1. double perovskite Ca$_2$ScSbO$_6$, 121Sb Mössbauer spectrum: r²SCAN δ$_{IS}$ (Sb, rel. to InSb) 8.49 mm/s, eQV_zz(Sb) 0.61 mm/s, V$_{zz}$ at the Sb nucleus -1.39 ×10²¹ V/m², quadrupole asymmetry parameter for antimony 0.79
2. Ca$_6$As$_2$PBr$_3$ (C2/m): r2SCAN+rVV10 energy above the ground-state hull 7 meV/atom, cohesive energy (E$_{coh}$) 4.09 eV/atom, theoretical density 3.34 g cm⁻³